First-principles data

RbRuS2 (C2/c) was studied in PBEsol+DMFT, where its largest lasting moment of a d shell in the paramagnet equals 0.330 μB, its largest instantaneous moment of a d shell equals 1.627 μB and its mass enhancement of the quasiparticles equals 1.209. Within r2SCAN with HSE06 band edges, germanium-site chromium in BaGeF6 (barium fluorogermanate) (No. 166) (remark: Its formation energy is below zero at every Fermi level, so either the crystal takes up this defect in bulk, or a competing phase that would limit it isn't listed) is found to have a transition level above valence band (+2/+1) of 0.31 eV, a transition level below conduction band (+2/+1) of 8.26 eV, a transition level above valence band (+1/0) of 2.05 eV, a transition level below conduction band (+1/0) of 6.51 eV, a transition level above valence band (0/-1) of 4.14 eV and a transition level below conduction band (0/-1) of 4.43 eV. Cs2I5Li3 (No. 12) was studied in r2SCAN+rVV10 shifted to the HSE06 gap, where its refractive index at long wavelengths equals 1.83, its electronic permittivity equals 3.37, its refractive index at 589 nm equals 1.88, its birefringence at long wavelengths equals 0.009, its birefringence at 589 nm equals 0.011 and its Abbe number equals 27. Within DFT-r2SCAN, CuGa2PtY (No. 129) is found to have an absorption of a small sphere in water (400 to 700 nm) of 26 μm²/μm³ and an absorption of a small sphere in water (700 to 1350 nm) of 4.9 μm²/μm³. The (100) surface of Cs2AgAuCl6 (I4/mmm) (3.6 Å film) was studied in DFT-HSE06, where its calculated smallest direct gap equals 2.544 eV. Oxygen-site chlorine in BGO (bismuth orthogermanate) (in the growth that favours it most) was studied in r2SCAN with HSE06 band edges (remark: further charges may be stable), where its formation energy with Fermi level at valence band top (charge +1) equals -0.48 eV, its formation energy with Fermi level at valence band top (charge 0) equals 3.21 eV and its formation energy with Fermi level at valence band top (charge -1) equals 5.22 eV. ScMg3Cu4 (P4/mmm) was studied in DFT-r2SCAN, where its quadrupole coupling size (Cu) equals 2.81 MHz and its highest NQR line (Cu) equals 1.41 MHz. C19H13ClN2O2 (P-1) was studied in r2SCAN + SOC, where its valence spin splitting equals 0.00 meV, its valence spin splitting coefficient α equals 0.00 eV Å, its conduction spin splitting equals 0.00 meV and its conduction spin splitting coefficient α equals 0.00 eV Å. Within r2SCAN+rVV10, Al2Se2Te2Zn (No. 1) is found to have a rms displacement along one axis at 298 K (Zn) of 0.118 Å, a rms displacement along one axis at 298 K (Al) of 0.105 Å, a rms displacement along one axis at 298 K (Te) of 0.103 Å and a rms displacement along one axis at 298 K (Se) of 0.104 Å. PbS2Sn (No. 2) was studied in vdW-DF-cx, where its calculated gap between filled and empty levels equals 0.022 eV. BrI2Ru (No. 40) was studied in r2SCAN+rVV10, where its energy of formation equals -0.2 eV per atom. Within DFT-r2SCAN, Au5Bi4Cu (No. 79) is found to have a field gradient Vzz (Cu) of -2.41 ×10²¹ V/m², a field gradient's asymmetry (Cu) of 0.00, a quadrupole coupling size (Cu) of 12.8 MHz, a highest NQR line (Cu) of 6.42 MHz, a field gradient Vzz (Bi) of -8.47 ×10²¹ V/m² and a field gradient's asymmetry (Bi) of 0.77. EuCl2 (Pnma) was studied in r2SCAN+rVV10, where its mean electron mass equals 0.71 electron masses. MnMoSe3Te (No. 6) was studied in r2SCAN+rVV10 (remark: doubtful), where its net moment equals 0.2 μB per atom. Within r2SCAN+D3(BJ), S (elemental sulfur) (No. 154) (at 1 GPa) is found to have a mean electron mass of 0.56 electron masses. Within r2SCAN+rVV10, C13H10F3N3O2 (No. 2) is found to have a nearest neighbours (H–O) of 0.97 Å, a nearest neighbours (H–N) of 1.04 Å, a nearest neighbours (C–H) of 1.08 Å, a nearest neighbours (C–O) of 1.24 Å, a nearest neighbours (C–N) of 1.29 Å and a nearest neighbours (C–F) of 1.34 Å. KCo2Ge2 (I4/mmm) (double counting: fixed, bands: r2scan, kelvin: 600) was studied in r2SCAN+DMFT at 600 K with a fixed double counting, where its magnetic ions' share of the states at the poorer edge of the gap by DMFT, taken as 0 if there is no gap or a wide band sets it equals 0.00 %. NbAg3Zn2 (P4/mmm) was studied in DFT-r2SCAN, where its energy of formation equals 0.1 eV per atom. Within DFT-PBEsol, the (001) surface of Ca3RhSn3 (No. 12) (14.2 Å film) is found to have a density of states within about 0.2 eV of the Fermi level of 0.562 states/eV per atom. Within DFT-r2SCAN, AgRhF4 (C2/c) is found to have a mean Bader basin volume (Ag) of 20.1 Å³, a mean Bader basin volume (Rh) of 12.2 Å³ and a mean Bader basin volume (F) of 13.0 Å³. An aluminum-site vacancy in AlHf2Pd2Sb (No. 122) (in the growth that favours it most) was studied in r2SCAN with HSE06 band edges, where its formation energy with Fermi level at valence band top (charge -3) equals 5.74 eV. AlCuSeTe (No. 9) was studied in DFT-r2SCAN (remark: signs depend on the cell's orientation), where its piezoelectric stress coefficient (e31) equals 0.02 C/m², its piezoelectric stress coefficient (e32) equals -0.01 C/m², its piezoelectric stress coefficient (e33) equals 0.00 C/m² and its piezoelectric stress coefficient (e35) equals 0.00 C/m². Within DFT-r2SCAN, Mo4NbTa (No. 65) is found to have a shear modulus of 110 GPa, a Young's modulus of 287 GPa, a Poisson ratio of 0.31, a density of 11.1 g/cm³, a hydrostatic bulk modulus of 247 GPa and a universal anisotropy index of 0.24. C13H9AlBCl6N (No. 2) was studied in r2SCAN+rVV10 shifted to the HSE06 gap, where its refractive index at long wavelengths equals 1.84, its electronic permittivity equals 3.40, its refractive index at 589 nm equals 1.96, its birefringence at long wavelengths equals 0.453, its birefringence at 589 nm equals 0.605 and its onset of direct absorption at 1 per μm equals 2.56 eV.